HSEsol run on M'-type TaLuO4 finished: unit-cell volume = 139.4 Å³, number of formula units Z = 2, volume per atom = 11.62 Å³
DFT-r2SCAN run on monoclinic VYOSe2 (C2/m) finished: unit-cell volume (20 atoms) = 360.8 Å³, volume per atom = 18.04 Å³
PET-OMat-S (machine-learned potential) run on NaLiZrF6 (P312) finished: conventional cell volume (9 atoms) = 117.0 Å³
r2SCAN+rVV10 run on orthorhombic TlBO3 (Cmcm) finished: unit cell volume (Z = 4) = 237.2 Å³
r2SCAN+rVV10 run on triclinic In2Y3CsSe6 (P-1) finished: volume of the conventional unit cell (12 atoms) = 373.0 Å³, volume per atom = 31.08 Å³
DFT-r2SCAN run on orthorhombic WTiB3 (Cmcm) finished: unit cell volume (20 atoms) = 184.6 Å³
DFT-r2SCAN run on Li2NBr (C2/m) finished: unit-cell volume (Z = 4) = 275.7 Å³
WC run on tetragonal AuNi2Si (P4/mmm) finished: unit cell volume = 49.80 Å³, number of formula units Z = 1, volume per atom = 12.45 Å³
DFT-r2SCAN run on orthorhombic BiGaPt2Hf2 (Pmm2) finished: unit cell volume (Z = 1) = 125.4 Å³, volume per atom = 20.90 Å³
DFT-r2SCAN run on tetragonal Bi3Sn4Cs (P4/mmm) finished: volume of the unit cell = 297.8 Å³, number of formula units Z = 1, volume per atom = 37.23 Å³
r2SCAN+rVV10 run on monoclinic Sb2Se3 (P2_1/c) finished: unit cell volume (Z = 4) = 573.4 Å³, volume per atom = 28.67 Å³
DFT-PBEsol run on rock-salt HfC (Fm-3m) finished: unit cell volume = 97.77 Å³, number of atoms in the cell = 8
r2SCAN+rVV10 run on RuGaAl (P4/nmm) finished: unit cell volume (Z = 2) = 82.38 Å³, volume per atom = 13.73 Å³
DFT-r2SCAN run on kappa-phase Mo4Hf9As finished: volume of the conventional unit cell (Z = 2) = 562.2 Å³
PET-OMat-S (machine-learned potential) run on tetragonal Pd2CaP2 (I4/mmm) finished: unit-cell volume (10 atoms) = 169.8 Å³
DFT-r2SCAN run on orthorhombic MoTa2Si (Ama2) finished: volume of the unit cell = 253.5 Å³, number of atoms in the cell = 16
PET-OMAD-S (machine-learned potential) run on GaAlNAs (Pmn21) finished: cell volume V (Z = 2) = 123.8 Å³
DFT-r2SCAN run on monoclinic Hf2Mg2Li3O6N (C2/m) finished: unit cell volume = 280.3 Å³, number of formula units Z = 2
DFT-r2SCAN run on tetragonal Al4Nb2Zr (I4/mmm) finished: volume of the conventional unit cell (Z = 2) = 245.6 Å³
DFT-PBEsol run on B19 PtV finished: volume of the unit cell = 54.99 Å³, number of formula units Z = 2
DFT-PBEsol run on Rh3Cu (P-6m2) finished: unit cell volume (4 atoms) = 52.56 Å³
DFT-r2SCAN run on Li2MgSi2Te2Se4 (P1) finished: cell volume V (Z = 1) = 292.3 Å³
DFT-PBEsol run on tetragonal Cu4CaAs2 (P4_2/mnm) finished: unit cell volume (Z = 2) = 213.4 Å³
DFT-r2SCAN run on tetragonal MoNaLiS4 (I-4) finished: unit cell volume = 399.5 Å³, number of formula units Z = 2, volume per atom = 28.54 Å³
vdW-DF run on trigonal Ga5InAs6 (P3m1) finished: unit cell volume = 319.1 Å³, number of formula units Z = 1
r2SCAN+rVV10 run on monoclinic UBaCs2Se4 (P2/m) finished: cell volume V = 292.4 Å³, number of atoms in the cell = 8
DFT-r2SCAN run on tetragonal InYF6 (P4/mmm) finished: cell volume (Z = 1) = 153.4 Å³, volume per atom = 19.17 Å³
DFT-r2SCAN run on trigonal WNb2K2O9 (P3m1) finished: unit-cell volume (14 atoms) = 186.5 Å³, volume per atom = 13.32 Å³
DFT-r2SCAN run on rhombohedral GaPd2Ca (R-3m) finished: volume of the conventional unit cell (hexagonal axes, 12 atoms) = 238.3 Å³, volume per atom = 19.86 Å³
PET-OMat-S (machine-learned potential) run on trigonal Ti2HfGeC4 (P3m1) finished: unit cell volume (Z = 1) = 109.0 Å³
DFT-r2SCAN run on orthorhombic CuPtRhMn (Pmmm) finished: cell volume = 54.64 Å³, number of formula units Z = 1
PET-MAD-S 1.6 (machine-learned potential) run on orthorhombic In3Ta2Sc (Cmmm) finished: conventional cell volume = 244.0 Å³, number of atoms in the cell = 12, volume per atom = 20.33 Å³